We ran PBEsol on PbCdSe$_2$ (space group I$\bar{4}$2d, no. 122) and found that its unit cell volume is 531.7 Å³ and its number of formula units Z is 4.